First-principles data

rhombohedral WInAc2O3N3 in R3 by DFT (r2SCAN) → volume 14 Å³/atom
orthorhombic lead chromate (PbCrO4) in Pnma, (101)-oriented surface, spin-unpolarized by r2SCAN+rVV10 → surface energy 0.4 J/m2